Calculated properties

NbIrZn2 (Pmmn) by r2SCAN => interband ε2 averaged over 800–2500 nm 25
TiNi4Ga3 (P4/mmm) by r2SCAN => zz component of the Ti electric-field-gradient tensor in its principal axis system -0.79 ×10²¹ V/m², Ti quadrupolar asymmetry parameter ηQ 0.00, absolute value of the nuclear quadrupole coupling constant of titanium 4.74 MHz, maximum titanium nuclear quadrupole resonance (NQR) frequency 1.02 MHz, zz component of the Ni electric-field-gradient tensor in its principal axis system 1.17 ×10²¹ V/m², Ni quadrupolar asymmetry parameter ηQ 0.20
La4RuAu3 (Pm) by r2SCAN => elastic constant C11 99.4 GPa, elastic constant C12 54.3 GPa, elastic constant C13 51.9 GPa, elastic constant C22 89.1 GPa, elastic constant C23 58.4 GPa, elastic constant C33 85.7 GPa
ordered CaIn0.5Ga3.5 (P-4m2, no. 115) by r2SCAN => density 5.44 g/cm³
Ba2CaPt7Al2 (R-3m) by r2SCAN => incompressibility 116 GPa
epsilon-hafnium(II) hydride (I4/mmm, no. 139) by r2SCAN => ħω_p 4.1 eV, ⟨v_F²⟩^(1/2) 0.60 ×10⁶ m/s, sum of the spin-up and spin-down DOS at the Fermi energy 0.15 per eV per atom, λe-ph 0.23, transport EPC parameter 0.24, phonon energy at which the cumulative transport electron-phonon coupling reaches half its total 13 meV
barium yttrium bismuth oxide Ba2YBiO6 (C2/m, no. 12) by r2SCAN => Ba phonon band center 93 cm^-1, Y phonon band center 205 cm^-1, Bi phonon band center 169 cm^-1, O phonon band center 349 cm^-1
cadmium beryllium telluride Cd3BeTe4 (I-42m, no. 121), indium atom occupying a cadmium lattice site (In_Cd), Wyckoff 4d, x = 0, y = 0.5, z = 0.25 by r²SCAN+rVV10 with HSE06 band edges => unpaired-spin count for q = +1 0.00, unpaired-spin count for q = 0 1, unpaired-spin count for q = -1 0.00